Compound & Space group & Case & Functional & Wavenumber of the lowest-lying optical phonon at the Brillouin zone centre (negative if imaginary) [cm⁻¹] \\
\hline
ZrSnPtS6 & Cm & on the lattice of ZrSnPtSe6 & r²SCAN+D3(BJ) & 13.68 \\